r2SCAN+rVV10 shifted to the HSE06 gap run on CsRb2ZnCl5 (space group I4/mcm) finished: long-wavelength index of refraction = 1.64, ε_∞ = 2.70, refractive index at 589 nm = 1.66, Δn(λ → ∞) = 0.008, birefringence at a wavelength of 589 nm = 0.009, constringence = 50
r²SCAN run on SrZnPoO (space group P6_3mc) finished: Zn–O nearest-neighbor distance = 1.89 Å, Sr–O nearest-neighbor distance = 2.51 Å, Zn–Po nearest-neighbor distance = 2.73 Å
r²SCAN run on CsAtF2 (space group R-3m) finished: electron effective mass in the ab plane = 1.1 m_e, electron mass parallel to the c-axis = 0.66 m_e
r2SCAN+rVV10 with HSE06 band edges run on orthorhombic Cs2P3(100) with a cubic BaTe(100) overlayer finished: valence band offset of the film with respect to the substrate = -0.94 eV, conduction band offset of the film with respect to the substrate = -0.28 eV
r²SCAN run on Ba2InTeO6 (space group Fm-3m) finished: elastic shear modulus = 77.6 GPa, elastic modulus = 196 GPa, Poisson coefficient = 0.26, density = 6.85 g/cm^3, bulk modulus −V(∂P/∂V) = 137 GPa, universal anisotropy = 0.01
GGA-PBEsol run on AlGa2P2Sb (space group Cm), under biaxial strain of +2% in the (100) plane (remark: doubtful) finished: mean electronic dielectric constant ε_∞ = 12.22, long-wavelength index of refraction (isotropic average) = 3.495
r²SCAN run on Ir2Ta9S6 (space group P-62m) finished: N(E_F) including spin-orbit coupling = 0.31 per eV per atom, cohesive energy with SOC = 6.64 eV atom⁻¹
r²SCAN run on BaRh2In3 (space group Cmcm) finished: PDOS(E_F) of barium 5d orbitals per eV per atom of Ba = 0.51, PDOS(E_F) of rhodium 4d orbitals per eV per atom of Rh = 0.49, PDOS(E_F) of indium 5s orbitals per eV per atom of In = 0.029, PDOS(E_F) of indium 5p orbitals per eV per atom of In = 0.32
r²SCAN run on Na2C2O4N8·3H2O (space group C2) finished: incompressibility = 24 GPa
HSE06+SOC run on MgHgZn2S4 (space group I-42m), holes finished: maximum power factor per unit relaxation time (PF/τ) at 300 K = 16 ×10¹⁰ W/(m K² s), maximum power factor per unit relaxation time (PF/τ) at 600 K = 51 ×10¹⁰ W/(m K² s), maximum power factor per unit relaxation time (PF/τ) at 900 K = 81 ×10¹⁰ W/(m K² s)
r2SCAN+rVV10 with HSE06 band edges run on R-3m CuAlO2(01-12) on Pbam Ca2SnO4(111) finished: valence band offset of the film with respect to the substrate = 1.56 eV, conduction band offset of the film with respect to the substrate = 0.585 eV
r²SCAN run on Yb4Al6PoO12 (space group I-43m) finished: mean atomic volume = 17 Å^3/atom
r2SCAN+rVV10 with HSE06 band edges run on tetragonal CaHCl(001) with a cubic AlP(100) overlayer finished: valence band offset of the film with respect to the substrate = 2.09 eV, conduction band offset of the film with respect to the substrate = -0.57 eV
r²SCAN run on Mg14CrZn (space group Amm2) finished: Mg–Cr nearest-neighbor distance = 3.00 Å, Mg–Zn nearest-neighbor distance = 3.00 Å, nearest-neighbour Mg–Mg distance = 3.05 Å
r2SCAN+SOC run on CrB-type SrSi (remark: The undoped crystal's own electrons and holes change the coefficient by 10 μV/K or more up to 10²¹ per cm³ at 300 K, up to 10²¹ at 600 K and up to 10²¹ at 900 K, and the second set's often at heavier doping and lower temperature too. Those values, of which some even have their sign reversed, hang on the overlap, and on giving electrons and holes the same relaxation time. r2SCAN can close a real gap) finished: Seebeck coefficient S_a of the undoped material at 300 K = 13 μV/K, Seebeck coefficient S_a of the undoped material at 600 K = 27 μV/K, Seebeck coefficient S_a of the undoped material at 900 K = 36 μV/K, intrinsic Seebeck coefficient along the b axis at 300 K = -24 μV/K, intrinsic Seebeck coefficient along the b axis at 600 K = -48 μV/K, intrinsic Seebeck coefficient along the b axis at 900 K = -72 μV/K
r2SCAN+rVV10 run on Ag4Cl6F (space group C2) finished: ⟨V_Bader⟩(Ag) = 19.1 Å3, ⟨V_Bader⟩(Cl) = 27.2 Å3, ⟨V_Bader⟩(F) = 14.3 Å3
r²SCAN run on SmTaO4 (space group P2/c) finished: highest principal lattice thermal conductivity (LTC) at 300 K from an r2SCAN phonon BTE calculation = 8.79 W/(m K)
r²SCAN run on ScGe (space group I4_1/amd) (remark: metallic, and in good metals electrons carry most of the heat) finished: Wiedemann–Franz electronic thermal conductivity at 300 K = 12 W/(m K), Pugh's ratio B/G = 1.77, longitudinal elastic wave velocity (v_l) = 5.72 km s⁻¹, shear wave velocity = 3.25 km s⁻¹, Debye velocity = 3.61 km s⁻¹, Debye temp. = 403 K, minimal lattice thermal conductivity (k_min) = 0.95 W/(m K)
r²SCAN run on La2Zn3Al5 (space group P-4m2) finished: reflectance (λ = 450 nm) = 58 %, reflectance (λ = 550 nm) = 63 %, reflectance (λ = 633 nm) = 63 %, reflectance (λ = 650 nm) = 63 %
r2SCAN+rVV10 run on In2TeSe2 (space group I41md) finished: In–Se nearest-neighbor distance = 2.59 Å, In–Te nearest-neighbor distance = 2.74 Å
r²SCAN run on Co5Zn2AlB2 (space group P4/mbm) finished: calculated band-gap energy = 0.0 eV
r2SCAN+rVV10 run on Sr3GaSb3 (space group P2_1/c) finished: Ga–Sb nearest-neighbor distance = 2.65 Å, Sr–Ga nearest-neighbor distance = 3.17 Å, Sr–Sb nearest-neighbor distance = 3.22 Å
r²SCAN run on CaAl2TeO6 (space group C2/c) finished: Al–O nearest-neighbor distance = 1.74 Å, Te–O nearest-neighbor distance = 1.94 Å, Ca–O nearest-neighbor distance = 2.24 Å
r²SCAN run on Gd3CmZr4O14 (space group R-3m) finished: electron effective mass in the ab plane = 0.76 m_e, electron mass parallel to the c-axis = 0.75 m_e